Simulation summary

[r²SCAN] R8 germanium (R-3): volume of the conventional unit cell (hexagonal axes, 24 atoms) = 500.3 Å³
[r2SCAN+rVV10] PtSrSb (P6_3/mmc): volume of the conventional unit cell = 161.4 Å³, number of formula units Z = 2
[LDA] PbSrO2 (P4mm): volume of the conventional unit cell = 67.10 Å³, number of formula units Z = 1
[r²SCAN] VTa2C2 (C2/m): volume of the conventional unit cell = 240.8 Å³, number of formula units Z = 4
[r2SCAN+D3(BJ)] WS3 (tungsten trisulfide) (P4/ncc): volume of the conventional unit cell (Z = 4) = 382.5 Å³, volume per atom = 23.91 Å³
[rigid-ion Morse (force field)] SnSiO4 (P-421m): volume of the conventional unit cell = 121.0 Å³, number of formula units Z = 2
[r²SCAN] Ti4Cu3Hg (I4/mmm): volume of the conventional unit cell = 241.7 Å³, number of formula units Z = 2
[PET-OMat-S (machine-learned potential)] ZnCdNi2Se4 (I-42m): volume of the conventional unit cell = 360.0 Å³, number of formula units Z = 2